Calculated properties

Within r²SCAN, orthorhombic Ca₃Ni₂ (Cmmm, no. 65) is found to have a single-crystal elastic constant C11 of 68.9 GPa, a single-crystal elastic constant C12 of 22.3 GPa, a single-crystal elastic constant C13 of 18.5 GPa, a single-crystal elastic constant C22 of 41.5 GPa, a single-crystal elastic constant C23 of 26.8 GPa and a single-crystal elastic constant C33 of 58.8 GPa.
Within HSE06+D3, a sheet of LaFI2 (P63/mmc) (2 layers) is found to have a cleaving energy of 0.15 J/m2.
BaTc2F11 (I4/mcm) was studied in r²SCAN, where its Tc–F nearest-neighbor distance equals 1.82 Å and its Ba–F nearest-neighbor distance equals 2.69 Å.
Within HSE06, a native phosphorus interstitial in cubic In₄As₃P (P-43m, no. 215) is found to have a charge-state transition level (+/0) referenced to the VBM of 0.65 eV and a charge-state transition level (+/0) under the CBM of 0.00 eV.
Within r²SCAN+rVV10, Fm-3m Ag(100) on a Fm-3m TiC(100) substrate is found to have an ideal work of separation (W_sep) of 1.61 J/m2, a shortest nearest-neighbour distance across the interface of 2.35 Å and a ΔΦ (film relative to the substrate) of -0.307 eV.
Within r²SCAN+rVV10, triclinic RuNbO₅ (P-1, no. 2) is found to have a maximum local magnetic moment of 1.06 Bohr magnetons, a μ0M of 0.00 T and a ferromagnetic stabilization energy relative to the lowest competing magnetic order of -166 meV per magnetic atom.
cubic Sr₆Al₂O (Fm-3m, no. 225) was studied in HSE06, where its E_f equals -0.60 eV per atom.
cubic InGa₇As₈ (F-43m, no. 216) (for T = 600 K) was studied in r²SCAN, where its median phonon mean free path for heat conduction equals 110 nm, its median group velocity vg of the heat carriers equals 2.4 km/s and its median lifetime of the phonons responsible for heat conduction equals 39 ps.
tetragonal Fe₃B (I-42m, no. 121) (biaxially strained by +1.5% in the (001) plane) was studied in HSE06, where its near-Fermi-level density of states (DOS, window half-width ≈ 0.4 eV) equals 0.312 states/eV per atom, its spin polarization near the Fermi level equals -35.40 % and its largest local magnetic moment (spin contribution) equals 2.928 Bohr magnetons.
rhombohedral SmScP₂ (R-3m, no. 166) was studied in PET-OMat-S (machine-learned potential), where its average volume per atom equals 21.6 Å³/atom.
Within PBEsol+SOC, Fe substituting for Ni in NiSnO3 (R3c) (1 in 8) (remark: doubtful: the moment doesn't fit the electron count, so bands are partly filled on this k-mesh) is found to have a total spin moment per cell of 2.209 Bohr magnetons, a largest local magnetic moment (spin contribution) of 3.567 Bohr magnetons and a maximum absolute m_orb over all atomic sites of 0.263 Bohr magnetons.
tetragonal AgIn₂AsS₂ (I-4m2, no. 119) (for T = 300 K) was studied in r²SCAN+rVV10, where its upper cut-off frequency enclosing 50% of the integrated spectral thermal conductivity κ(ω) equals 46 cm^-1 and its upper cut-off frequency enclosing 90% of the integrated spectral thermal conductivity κ(ω) equals 113 cm^-1.
Suzuki-type Li₆MgBr₈ (Fm-3m, no. 225) was studied in r²SCAN, where its E_f equals -1.73 eV per atom.
rhombohedral Hf₂ZrB₂C₂ (R3m, no. 160) was studied in PBEsol, where its ρph(300 K) along the highest-conductivity axis, with SOC equals 10.09 μΩ·cm, its maximum-to-minimum directional resistivity ratio including the spin-orbit interaction equals 1.15, its electrical resistivity due to phonon scattering at 77 K in the Ziman approximation, with spin-orbit interaction equals 0.75 μΩ·cm, its temperature coefficient of the phonon-limited resistivity at 300 K with spin-orbit coupling equals 0.514 % per K, its electron transport lifetime τtr at 300 K (Drude model, SOC included) equals 30.0 fs and its unscreened plasma energy ħω_p (PBEsol, spin-orbit interaction included) equals 3.84 eV.
marcasite-type RuSb₂ was studied in r²SCAN, where its specific heat (300 K) equals 0.208 J/g·K.
Within r²SCAN, hexagonal SrAgAs (P-62m, no. 189) is found to have a solar-weighted absorptance of an optically thick sample of 62 %, a visible light transmission (VLT) through a 10 nm film of 37 %, a width of the hyperbolic region of 0.00 eV and an average interband ε₂ between 800 and 2500 nm of 3.9.
triclinic C₂₈H₂₄O₄ (P-1, no. 2) was studied in r²SCAN+rVV10 shifted to the HSE06 gap, where its optical absorption edge at 1 μm⁻¹ (direct transitions only) equals 3.11 eV, its calculated blueshift of the absorption onset from the bandgap equals 0.04 eV, its optical absorption edge at 10 μm⁻¹ (direct transitions only) equals 3.11 eV, its α at 589 nm (direct transitions only) equals 0.00 per μm and its ideal solar conversion efficiency of a 0.5 micron thick PV cell without phonon-assisted absorption equals 2.8 %.
Within r²SCAN, orthorhombic Y₂GeSi (Pmc2₁, no. 26) is found to have a spectral position of the reflectivity minimum of 620 nm and a reflectance at the local minimum of the reflection spectrum of 40 %.
C16H24N6O8 (P-1) was studied in HSE06, where its calculated band gap Eg equals 4.98 eV.
Within r²SCAN, the (001) surface of Sc3TaRu4 (I4/mmm) is found to have a surface energy of 2.58 J/m2.
Within PBEsol, rhombohedral SrAg₂Zn (R3m, no. 160) is found to have a ρ0λ averaged over transport directions of 13.08 10⁻¹⁶ Ω m², a ρλ figure of merit for basal-plane transport of 10.47 10⁻¹⁶ Ω m², a ρ0 × λ (∥ c) of 26.17 10⁻¹⁶ Ω m², a ν (Hill average) of 0.338, a longitudinal wave speed cL in a polycrystal of 3.235 km/s and a transverse wave speed cT in a polycrystalline solid of 1.601 km/s.
Within r²SCAN+U, triclinic Mn₅In₃O₁₂ (P1, no. 1) is found to have an electronic DOS at the Fermi energy of 0.13 per eV per atom.
Within r²SCAN+rVV10, tetragonal Ba₄BiAsO (I4mm, no. 107) is found to have a B0 of 37 GPa.
Within r²SCAN, the (10-10) surface of trigonal Sr₉Sn₃O₂ (P-3m1, no. 164) (terminated by a half layer of Sr, with SrSnO, 2 Sr and SrSn beneath) is found to have a change in distance of the outermost Sr atoms from the slab midplane on relaxation of 0.37 Å.